Calculated properties

[r2SCAN+rVV10 with HSE06 band edges] CaZnF₄(001) (I4₁/a)/Xe(111) (Fm3̄m) heterojunction: valence band step from Xe to CaZnF₄ = -2.44 eV, conduction band step from Xe to CaZnF₄ = -1.59 eV
[r2SCAN+rVV10] tetragonal Ba₄SbAsO (No. 107): modulus of rigidity = 21 GPa, Young's modulus = 52 GPa
[r2SCAN+rVV10] triclinic KAg₂IrBr₈ (No. 2): N(E_F) = 0.45 per eV per atom
[r²SCAN] rhombohedral LaPd₂Sb (No. 166): imaginary dielectric function ε_2 (interband only) at 0.5 eV = 8.7, imaginary dielectric function ε_2 (interband only) at 0.75 eV = 25, imaginary dielectric function ε_2 (interband only) at 1 eV = 33, imaginary dielectric function ε_2 (interband only) at 1.25 eV = 20, imaginary dielectric function ε_2 (interband only) at 1.5 eV = 19, imaginary dielectric function ε_2 (interband only) at 2 eV = 7.7
[HSE] tetragonal Cs₂MoCl₅ (No. 123) (remark: not the ground state; doubtful: two programs disagree under PBEsol): highest spin moment of any atom = 2.283 Bohr magnetons
[r2SCAN+rVV10] melt-quenched amorphous S₃₇Sb₂₆Se₃₇ (remark: a learned potential made the glass; this method failed its lab check; its conductivities tend to be low): κ_AF at 300 K = 0.152 W/(m K), D_th at 300 K = 0.112 mm²/s
[r2SCAN + SOC] NaCl-type HoAs (remark: The undoped crystal's own electrons and holes change the coefficient by 10 μV/K or more up to 10²⁰ per cm³ at 300 K, up to 10²¹ at 600 K and up to 10²¹ at 900 K, and the second set's often at heavier doping and lower temperature too. Those values, of which some even have their sign reversed, hang on the overlap, and on giving electrons and holes the same relaxation time. r2SCAN can close a real gap. In the DFT code and without spin-orbit coupling, HSE06 gives these bands no gap): thermopower of the undoped material at 300 K assuming DOS-proportional scattering = -6 μV K⁻¹, thermopower of the undoped material at 600 K assuming DOS-proportional scattering = -11 μV K⁻¹, thermopower of the undoped material at 900 K assuming DOS-proportional scattering = -14 μV K⁻¹
[r2SCAN+U] orthorhombic RbBaMnO₄ (No. 62): theoretical band gap = 2.09 eV